DFT results

* LaPd2Si in #166: LDA+SOC average DOS within approximately ±0.2 eV of the Fermi level 0.520 states/eV per atom, average Fermi velocity 5.624 10⁵ m/s
* Nb2MnIr2NiAl2 in #115: HSE06 volume per atom 14 A^3/atom
* GaN (10-10)–TiPdGe interface: r²SCAN specific interface energy γi 0.77 J m⁻²
* VMo2NbSe8 in P2/m: PBEsol volume per atom 19 A^3/atom